Simulation summary

* Ruddlesden-Popper PbBa<sub>2</sub>O<sub>4</sub> in I4/mmm, no. 139: B3LYP cell volume 255.8 Å³, number of formula units Z 2
* BaPbSn2O6 in P4/mmm: DFT-PBEsol unit cell volume (10 atoms) 138.4 Å³
* cubic Sn<sub>2</sub>AlBiO<sub>6</sub> (tin aluminum bismuth oxide) in Fm-3m, no. 225: DFT-r2SCAN unit cell volume 503.9 Å³, number of formula units Z 4
* CdHgTe2 in I-42d: DFT (LDA) unit cell volume (16 atoms) 526.2 Å³
* cubic Hf-Ni-Zn compound HfNiZn<sub>2</sub> in F-43m, no. 216: MACE-MPA-0 (machine-learned potential) volume of the unit cell 238.1 Å³, number of formula units Z 4
* orthorhombic GaIn<sub>4</sub>P<sub>4</sub>As in Imm2, no. 44: r²SCAN+SOC cell volume 501.7 Å³, number of formula units Z 2
* hexagonal SrAlSi (strontium aluminum silicide) in P-6m2, no. 187: PET-MAD-S 1.6 (machine-learned potential) cell volume V (3 atoms) 74.48 Å³
* tetragonal Li-Sc-Mg-Sn compound LiScMg<sub>2</sub>Sn<sub>2</sub> in P-4m2, no. 115: DFT-r2SCAN cell volume 152.8 Å³, number of atoms in the cell 6
* face-centered cubic Ba: PET-OMat-S (machine-learned potential) volume of the conventional unit cell 261.5 Å³, number of atoms in the cell 4
* tetragonal ZnSb<sub>2</sub>O<sub>6</sub> in P4<sub>2</sub>/mnm, no. 136: LAK volume of the unit cell (Z = 2) 208.6 Å³
* cubic Ti-Mo-Ru compound Ti<sub>2</sub>MoRu in Fm-3m, no. 225: DFT-r2SCAN conventional cell volume (16 atoms) 239.5 Å³, volume per atom 14.97 Å³
* Ca4I5Br3 in Cm: DFT-r2SCAN cell volume V 930.7 Å³, number of formula units Z 2, volume per atom 38.78 Å³
* hexagonal Ac-Ni-Cu compound AcNi<sub>3</sub>Cu<sub>2</sub> in P6/mmm, no. 191: DFT-r2SCAN unit cell volume (Z = 1) 90.30 Å³
* Mg3ZrN2 in P-3m1: DFT-r2SCAN unit cell volume (Z = 2) 182.4 Å³
* orthorhombic ordered Sr<sub>0.5</sub>Ca<sub>0.5</sub>PdAg in Imm2, no. 44: PET-OMat-S (machine-learned potential) unit cell volume 259.3 Å³, number of atoms in the cell 12, volume per atom 21.61 Å³
* tetragonal Sr<sub>3</sub>HfZrO<sub>7</sub> (strontium hafnium zirconium oxide) in I4mm, no. 107: DFT-PBEsol volume of the conventional unit cell (24 atoms) 350.9 Å³, volume per atom 14.62 Å³